Computed values

According to LDA, hexagonal lanthanum sesquioxide (No. 164) has a volume of the conventional unit cell of 77.76 Å³, a number of formula units Z of 1 and a volume per atom of 15.55 Å³.
At the r2SCAN level, CaPt2ZnH (No. 123) shows a volume of the unit cell (Z = 1) of 72.15 Å³ and a volume per atom of 14.43 Å³.